Computed values

In the lab, USn3 (Pm-3m) shows a Debye temperature of 195 K (Cu3Au type, calorimetric). According to r2SCAN, USn$_{3}$ (space group Pm$\bar{3}$m) (remark: metallic, and in good metals electrons carry most of the heat) has a bulk over shear modulus of 2.15, a longitudinal sound speed of 3.29 km/s, a transverse sound speed of 1.77 km/s, a mean sound speed of 1.97 km/s, a Debye temperature of 200 K and a minimum lattice thermal conductivity of 0.44 W/(m K).